First-principles data

TiS2(0001) [P-3m1] contacted by TaMoN(001) [P4/nmm] | r2SCAN+rVV10 with HSE06 band edges (remark: this method failed a lab check: a barrier's change between two metals on one substrate) | electron barrier 0.24 eV | hole barrier 0.38 eV
ZnS(110) [F-43m] contacted by Cs(110) [Im-3m] | r2SCAN+rVV10 with HSE06 band edges (remark: this method failed a lab check: a barrier's change between two metals on one substrate) | electron barrier 0.543 eV | hole barrier 2.86 eV
Ir(001) coating on corundum-type In2O3(0001) | r2SCAN+rVV10 with HSE06 band edges | electron barrier -0.24 eV
O-terminated diamond(100)–Nb6C5 interface | r2SCAN with HSE06 band edges (remark: this method failed its lab check) | electron barrier 3.63 eV | hole barrier 1.67 eV
GaN(000-1)–Sn4As3 interface | r2SCAN with HSE06 band edges (remark: this method failed its lab check) | electron barrier 1.19 eV | hole barrier 1.97 eV
BAs(110)–Ta3B4 interface | r2SCAN with HSE06 band edges (remark: this method failed its lab check) | electron barrier 1.36 eV | hole barrier 0.40 eV
Y6WO12(10-11) [R-3] contacted by PdCoO2(0001) [R-3m] | r2SCAN+rVV10 with HSE06 band edges (remark: this method failed a lab check: a barrier's change between two metals on one substrate) | electron barrier 0.850 eV | hole barrier 3.57 eV
Fm-3m ScS(100) on Fm-3m SrO(100) | r2SCAN+rVV10 with HSE06 band edges (remark: this method failed a lab check: a barrier's change between two metals on one substrate) | electron barrier -0.0539 eV | hole barrier 4.83 eV
P63/mmc Cr2AlC(0001) on P63mc CdS(0001)A | r2SCAN+rVV10 with HSE06 band edges (remark: this method failed a lab check: a barrier's change between two metals on one substrate) | electron barrier 0.43 eV | hole barrier 1.76 eV
TiS2/monolayer PdSe2 junction | r2SCAN+rVV10 with HSE06 band edges (remark: this method failed a lab check: a barrier's change between two contacts, against spectra) | electron barrier 1.761 eV | hole barrier 0.484 eV
Ga2O3(01-12) [R-3c] contacted by TbMg(110) [Pm-3m] | r2SCAN+rVV10 with HSE06 band edges (remark: this method failed a lab check: a barrier's change between two metals on one substrate; 4f levels left out) | electron barrier 0.22 eV | hole barrier 4.41 eV
AlInAs2(100) [P-4m2] [zincblende (110)] contacted by NbTe4(100) [P4/mcc] | r2SCAN+rVV10 with HSE06 band edges (remark: this method failed a lab check: a barrier's change between two metals on one substrate) | electron barrier 0.79 eV | hole barrier 0.60 eV
NaBr(110) [Fm-3m] contacted by Hf3Ge2(110) [P4/mbm] | r2SCAN+rVV10 with HSE06 band edges (remark: this method failed a lab check: a barrier's change between two metals on one substrate) | electron barrier 0.658 eV | hole barrier 4.68 eV
O-terminated diamond(110)–TiAl2 interface | r2SCAN with HSE06 band edges (remark: this method failed its lab check) | electron barrier 3.34 eV | hole barrier 1.96 eV
Y2SiO5(11-1) [C2/c] contacted by Ho(0001) [P6_3/mmc], coincidence cell 2 | r2SCAN+rVV10 with HSE06 band edges (remark: this method failed a lab check: a barrier's change between two metals on one substrate; 4f levels left out) | electron barrier 1.47 eV | hole barrier 5.09 eV
B(10-11) [R-3m] contacted by FeNi3(111) [Pm-3m] | r2SCAN+rVV10 with HSE06 band edges (remark: this method failed a lab check: a barrier's change between two metals on one substrate) | electron barrier 1.61 eV | hole barrier 0.44 eV